First-principles data

Formula	Space group	Theory	Bulk elastic modulus [GPa]
Re₆OsPt	P6̄m2, hexagonal	GGA-PBEsol	387
Na₂S·5H₂O	Cmcm, orthorhombic	r²SCAN	30
Ni₂MnSnO₆	R3, rhombohedral	r2SCAN+U	207
Nb₂CoB₂	P4/mbm, tetragonal	r²SCAN	255